| crystal | space group | method | result |
|---|---|---|---|
| AgInSnTe2Se2 | P1 | SCAN+rVV10 | volume of the unit cell (7 atoms) 216.2 Å³ |
| magnesiotaaffeite-2N'2S (Mg3BeAl8O16) | - | DFT-r2SCAN | volume of the unit cell (56 atoms) 511.8 Å³ |
| ordered Mn8Si0.5Ge0.5 | C2/m | SevenNet-l3i5 (machine-learned potential) | volume of the unit cell (36 atoms) 397.7 Å³ |
| Co2Pt3Cu2 | R3m | EAM (force field) | volume of the unit cell (hexagonal axes, Z = 3) 273.3 Å³ |